Simulation summary

[r²SCAN] Ni7GaP2 [I4/mmm] (remark: metallic, and in good metals electrons carry most of the heat): ratio of bulk modulus to shear modulus = 2.41, P-wave velocity V_P = 6.33 km/s, shear sound velocity = 3.27 km/s, average speed of sound = 3.66 km/s, T_D = 484 K, κ_min = 1.4 W/m·K